{"compound": "monoclinic TiSiN2O", "space_group": "Cc", "method": "MACE-MPA-0+D3(BJ) (machine-learned potential)", "remark": "doubtful: it relaxed to a cell whose proportions differ from the given one's by over 8%", "unit cell volume (Z = 4) [Å³]": 267.7, "volume per atom [Å³]": 13.38}
{"compound": "monoclinic Zn3AsBr3", "space_group": "Pm", "method": "PBEsol", "unit cell volume [Å³]": 188.6, "number of formula units Z": 1}
{"compound": "triclinic Ga3AlTa2Sb2O16", "space_group": "P1", "method": "r²SCAN", "unit cell volume [Å³]": 257.0, "number of formula units Z": 1}
{"compound": "2H delafossite copper indium oxide", "method": "PET-MAD-S 1.6 (machine-learned potential)", "unit cell volume (Z = 2) [Å³]": 109.2, "volume per atom [Å³]": 13.65}
{"compound": "monoclinic HfSnP2I2", "space_group": "Pm", "method": "PBE+D3(BJ)", "unit cell volume [Å³]": 165.7, "number of atoms in the cell": 6}
{"compound": "monoclinic CsRb3Cu2Sn2", "space_group": "Pm", "method": "r²SCAN", "unit cell volume [Å³]": 317.6, "number of formula units Z": 1}
{"compound": "tetragonal LaPt2Si2", "space_group": "I4/mmm", "method": "r²SCAN", "unit cell volume [Å³]": 183.6, "number of formula units Z": 2}
{"compound": "NiCo5Te8", "space_group": "F-43m", "method": "r²SCAN", "unit cell volume [Å³]": 1192, "number of atoms in the cell": 56}
{"compound": "hexagonal antiperovskite Ba3NBi", "method": "r2SCAN+SOC", "unit cell volume (Z = 2) [Å³]": 343.5}
{"compound": "tetragonal CuInSiTe4", "space_group": "I-4", "method": "r²SCAN", "unit cell volume (14 atoms) [Å³]": 443.5}
{"compound": "rhombohedral PtZn3SiS2", "space_group": "R-3m", "method": "PET-OMat-S (machine-learned potential)", "unit cell volume (hexagonal axes, 21 atoms) [Å³]": 380.2}
{"compound": "hexagonal LuIrAl", "space_group": "P-62m", "method": "r²SCAN", "unit cell volume [Å³]": 164.1, "number of formula units Z": 3}
{"compound": "trigonal Ag7Al2", "space_group": "P-3m1", "method": "r²SCAN", "unit cell volume [Å³]": 151.9, "number of atoms in the cell": 9}
{"compound": "orthorhombic UNpSe5", "space_group": "Pmmn", "method": "r²SCAN", "unit cell volume (Z = 2) [Å³]": 328.7}
{"compound": "tetragonal ScAl4N5", "space_group": "I-4m2", "method": "rVV10", "unit cell volume [Å³]": 230.8, "number of formula units Z": 2, "volume per atom [Å³]": 11.54}
{"compound": "tetragonal CaRuRhAs2", "space_group": "I-4m2", "method": "r²SCAN", "unit cell volume [Å³]": 186.1, "number of formula units Z": 2}
{"compound": "hexagonal BaAuGa", "space_group": "P63/mmc", "method": "r²SCAN", "unit cell volume [Å³]": 171.2, "number of formula units Z": 2}
{"compound": "monoclinic MgZn3S2Te2", "space_group": "C2", "method": "HISS", "unit cell volume [Å³]": 393.2, "number of formula units Z": 2, "volume per atom [Å³]": 24.57}
{"compound": "monoclinic Au2B2S2TeSe", "space_group": "C2", "method": "HSE06", "unit cell volume [Å³]": 301.6, "number of formula units Z": 2, "volume per atom [Å³]": 18.85}
{"compound": "orthorhombic Sc2InGaN4", "space_group": "Pmmm", "method": "PET-OMAD-S (machine-learned potential)", "unit cell volume [Å³]": 89.18, "number of formula units Z": 1}
{"compound": "orthorhombic SiGe", "space_group": "Iba2", "method": "PBEsol", "unit cell volume [Å³]": 310.2, "number of atoms in the cell": 16}
{"compound": "orthorhombic Nb3Ta2Mo", "space_group": "Amm2", "method": "HSE06", "unit cell volume (12 atoms) [Å³]": 209.3}
{"compound": "triclinic Na2AsPS4", "space_group": "P1", "method": "r²SCAN", "unit cell volume [Å³]": 187.3, "number of atoms in the cell": 8}
{"compound": "monoclinic LiCa2PuS4", "space_group": "P2/m", "method": "r²SCAN", "unit cell volume [Å³]": 180.0, "number of atoms in the cell": 8}